Crystal & Space group & Case & Theory & Remark & Result & expt. \\
\hline
zinc-blende GaAs & F-43m & Se on As's site next to Se on As's site & r2SCAN meta-GGA & the host may rearrange around Se_As–Se_As(0); at or just beyond a band edge in HSE06 & charge-state transition level (+2/0) referenced to the VBM 1.12 eV & - \\
AgTaO$_{3}$ & R-3c, no. 167 & Ta on the Ag site (TaAg) & HSE06 hybrid DFT & further charges may be stable & charge-state transition level (+4/+3) referenced to the VBM 3.36 eV; charge-state transition level (+4/+3) under the CBM 0.02 eV; charge-state transition level (+3/+2) referenced to the VBM 3.37 eV; charge-state transition level (+3/+2) under the CBM 0.00 eV; charge-state transition level (+2/+1) referenced to the VBM 3.37 eV; charge-state transition level (+2/+1) under the CBM 0.00 eV & - \\
CaGa$_{2}$As$_{2}$ & R-3m, no. 166 & As-site S (SAs) & DD-RSH-CAM & - & charge-state transition level (+1/0) referenced to the VBM 0.37 eV; charge-state transition level (+1/0) under the CBM 0.01 eV & - \\
BaBiBS4 & C2/m & interstitial H & r²SCAN with HSE06 band edges & - & charge-state transition level (+1/-1) referenced to the VBM 1.75 eV; charge-state transition level (+1/-1) under the CBM 1.04 eV & - \\
2H-WS2 & P63/mmc & O on S's site next to interstitial H & HSE06 hybrid DFT & at or just beyond a band edge in HSE06 & charge-state transition level (0/-1) referenced to the VBM 1.51 eV; charge-state transition level (0/-1) under the CBM 0.00 eV & - \\
AgCuAl$_{2}$Te$_{4}$ & I-4, no. 82 & H at an interstitial site (H$_\text{i}$) & r²SCAN+rVV10 with HSE06 band edges & - & charge-state transition level (+1/-1) referenced to the VBM 0.66 eV; charge-state transition level (+1/-1) under the CBM 1.46 eV & - \\
glassy Ga–O (40 at.% Ga and 60 at.% O) & - & O interstitial (O$_\text{i}$), mean over sites & HSE06 hybrid DFT & this method failed its lab check; a learned potential made the glass & charge-state transition level (+1/0) referenced to the VBM 1.51 eV; charge-state transition level (+1/0) under the CBM 2.24 eV; charge-state transition level (0/-1) referenced to the VBM 2.61 eV; charge-state transition level (0/-1) under the CBM 1.14 eV; charge-state transition level (-1/-2) referenced to the VBM 1.92 eV; charge-state transition level (-1/-2) under the CBM 1.83 eV & - \\
glassy W–O (25 at.% W and 75 at.% O) & - & W-site Ta (TaW), mean over sites & r2SCAN meta-GGA & the same calculation in HSE06 failed its lab check; a learned potential made the glass & charge-state transition level (0/-1) referenced to the VBM 0.41 eV; charge-state transition level (-1/-2) referenced to the VBM 2.70 eV; charge-state transition level (-2/-3) referenced to the VBM 2.95 eV & - \\
AgCuHgGeS$_{4}$ & I-4, no. 82 & Cu-site Mg (MgCu) & r²SCAN with HSE06 band edges & - & charge-state transition level (+1/0) referenced to the VBM 1.03 eV; charge-state transition level (+1/0) under the CBM 0.01 eV & - \\
rhombohedral alite (Ca$_{3}$SiO$_{5}$) & - & Si-site As (AsSi), site 3a at 0 0 0.44 & HSE06 hybrid DFT & further charges may be stable; The perfect crystal gains by a distortion that a defect or a carrier set off in another calculation, so it is probably unstable at 0 K, and these numbers are for the undistorted form & charge-state transition level (+1/-1) referenced to the VBM 3.12 eV; charge-state transition level (+1/-1) under the CBM 1.70 eV; charge-state transition level (-1/-3) referenced to the VBM 4.52 eV; charge-state transition level (-1/-3) under the CBM 0.30 eV & - \\
SrS3 & Aea2 & Cl on S's site, site 8b at 0.14 0.17 0.64 & r²SCAN+rVV10 with HSE06 band edges & further charges may be stable & charge-state transition level (0/-1) referenced to the VBM 0.27 eV; charge-state transition level (0/-1) under the CBM 1.75 eV & - \\
CsOH·3H$_{2}$O & P2$_{1}$/c, no. 14 & Cs interstitial (Cs$_\text{i}$) & r²SCAN+rVV10 with HSE06 band edges & - & charge-state transition level (+1/0) referenced to the VBM 6.39 eV; charge-state transition level (+1/0) under the CBM 0.12 eV & - \\
Rb$_{2}$PdF$_{6}$ & Fm-3m, no. 225 & Rb-site Ba (BaRb) & HSE06 hybrid DFT & further charges may be stable & charge-state transition level (+1/0) referenced to the VBM 3.39 eV; charge-state transition level (+1/0) under the CBM 1.22 eV & - \\
monoclinic HfO2 & P21/c & C on O's site next to Lu on Hf's site & r2SCAN meta-GGA & - & charge-state transition level (+3/+2) referenced to the VBM 1.78 eV; charge-state transition level (+2/0) referenced to the VBM 2.32 eV; charge-state transition level (0/-3) referenced to the VBM 2.64 eV & - \\
monoclinic ZrO2 & P21/c & interstitial Mo & r²SCAN with HSE06 band edges & further charges may be stable & charge-state transition level (+6/+5) referenced to the VBM 0.70 eV; charge-state transition level (+6/+5) under the CBM 4.51 eV; charge-state transition level (+5/+4) referenced to the VBM 1.62 eV; charge-state transition level (+5/+4) under the CBM 3.58 eV; charge-state transition level (+4/+3) referenced to the VBM 2.03 eV; charge-state transition level (+4/+3) under the CBM 3.17 eV & - \\
Li$_{2}$HfF$_{6}$ & P-31m, no. 162 & F-site S (SF) & r²SCAN with HSE06 band edges & further charges may be stable & charge-state transition level (0/-1) referenced to the VBM 5.21 eV; charge-state transition level (0/-1) under the CBM 4.69 eV & - \\
Cu$_{3}$Ga$_{3}$Te$_{4}$Se$_{2}$ & C2, no. 5 & H at an interstitial site (H$_\text{i}$) & HSE06 hybrid DFT & - & charge-state transition level (+1/-1) referenced to the VBM 0.69 eV; charge-state transition level (+1/-1) under the CBM 0.62 eV & - \\
amorphous Ta2O5 & - & Os on Ta's site, mean over sites & r2SCAN meta-GGA & the same calculation in HSE06 failed its lab check; a learned potential made the glass & charge-state transition level (+1/0) referenced to the VBM 1.63 eV; charge-state transition level (0/-1) referenced to the VBM 2.43 eV; charge-state transition level (-1/-2) referenced to the VBM 2.94 eV; charge-state transition level (-2/-3) referenced to the VBM 3.40 eV & - \\
P$_{4}$ON$_{6}$ & Pnnm, no. 58 & missing O atom (VO) & r²SCAN with HSE06 band edges & further charges may be stable & charge-state transition level (+2/0) referenced to the VBM 1.26 eV; charge-state transition level (+2/0) under the CBM 4.76 eV; charge-state transition level (0/-1) referenced to the VBM 4.09 eV; charge-state transition level (0/-1) under the CBM 1.93 eV; charge-state transition level (-1/-2) referenced to the VBM 4.45 eV; charge-state transition level (-1/-2) under the CBM 1.57 eV & - \\
4H-SiC & P6$_{3}$mc, no. 186 & C-site P adjacent to a missing C atom (PC–VC) & HSE06 hybrid DFT & - & charge-state transition level (+3/+2) referenced to the VBM 0.90 eV; charge-state transition level (+3/+2) under the CBM 2.24 eV; charge-state transition level (+2/+1) referenced to the VBM 0.98 eV; charge-state transition level (+2/+1) under the CBM 2.16 eV; charge-state transition level (+1/-1) referenced to the VBM 2.24 eV; charge-state transition level (+1/-1) under the CBM 0.90 eV & - \\
La$_{2}$Ti$_{2}$SiO$_{9}$ & C2/m, no. 12 & missing Si atom (VSi) & HSE06 hybrid DFT & - & charge-state transition level (0/-1) referenced to the VBM 1.93 eV; charge-state transition level (0/-1) under the CBM 2.32 eV & - \\
AlN & P4$_{2}$/mnm, no. 136 & Al-site Si (SiAl) & r²SCAN with HSE06 band edges & - & charge-state transition level (+1/0) referenced to the VBM 5.12 eV; charge-state transition level (+1/0) under the CBM 0.08 eV & AlN (P63mc): defect level below the conduction band = 200 meV, or 0.2 eV (for Si, donor, activation energy, approximate), defect level below the conduction band = 0.32 eV (for Si, donor, activation energy, Hall effect) \\
glassy Al–Si–O (25 at.% Al, 12.5 at.% Si and 62.5 at.% O) & - & Si-site P (PSi), mean over sites & HSE06 hybrid DFT & this method failed its lab check; a learned potential made the glass; HSE06 spreads holes too much in silica & charge-state transition level (+1/0) referenced to the VBM 4.91 eV; charge-state transition level (+1/0) under the CBM 0.83 eV; charge-state transition level (0/-1) referenced to the VBM 3.17 eV; charge-state transition level (0/-1) under the CBM 2.57 eV; charge-state transition level (+1/-1) referenced to the VBM 4.04 eV; charge-state transition level (+1/-1) under the CBM 1.70 eV & - \\
rocksalt CaS & Fm-3m, no. 225 & Ca-site La (LaCa) & r²SCAN with HSE06 band edges & - & charge-state transition level (+1/0) referenced to the VBM 3.37 eV; charge-state transition level (+1/0) under the CBM 0.05 eV & - \\
Na2Ta4O11 & R-3c & Na on Ta's site, site 6b at 0 0 0 & DD-RSH-CAM & - & charge-state transition level (0/-1) referenced to the VBM 2.36 eV; charge-state transition level (0/-1) under the CBM 3.84 eV; charge-state transition level (-1/-4) referenced to the VBM 2.68 eV; charge-state transition level (-1/-4) under the CBM 3.52 eV & - \\
Bi$_{2}$Si$_{2}$O$_{7}$ & C2/m, no. 12 & Bi-site Sn (SnBi) & HSE06 hybrid DFT & - & charge-state transition level (+1/-1) referenced to the VBM 2.26 eV; charge-state transition level (+1/-1) under the CBM 1.22 eV & - \\
cinnabar-type HgSe & - & Se interstitial (Se$_\text{i}$) & HSE06 hybrid DFT & further charges may be stable & charge-state transition level (+2/0) referenced to the VBM 0.42 eV; charge-state transition level (+2/0) under the CBM 1.00 eV & - \\
rocksalt LaP & - & La-site Hf (HfLa) & HSE06 hybrid DFT & - & charge-state transition level (+1/0) referenced to the VBM 0.13 eV; charge-state transition level (+1/0) under the CBM 0.00 eV & - \\
MgCdTe$_{2}$ & Cm, no. 8 & Cd-site Li (LiCd), site 2a at 0.5 0 0.5 & r²SCAN+rVV10 with HSE06 band edges & further charges may be stable & charge-state transition level (0/-1) referenced to the VBM 0.25 eV; charge-state transition level (0/-1) under the CBM 2.14 eV & - \\
Cu$_{2}$CdSiTeSe$_{3}$ & Cm, no. 8 & Cd-site Li (LiCd) & r²SCAN with HSE06 band edges & - & charge-state transition level (0/-1) referenced to the VBM 0.06 eV; charge-state transition level (0/-1) under the CBM 1.32 eV & - \\
ZrSiO4 & I41/amd & F on O's site next to Y on Zr's site & PBE0 & the host may rearrange around F_O–Y_Zr(-2) & charge-state transition level (0/-2) referenced to the VBM 6.15 eV & - \\
bixbyite In2O3 & Ia-3 & Mo on In's site next to interstitial F & PBE0 & Mo_In–F_i(+2) is lower with its parts further apart & charge-state transition level (+2/+1) referenced to the VBM 2.21 eV & - \\